1. intermetallic SrIrGa4 (space group Cmcm): r2SCAN L* 84, CIELAB a* 1, colour coordinate b* 3, chroma C* 3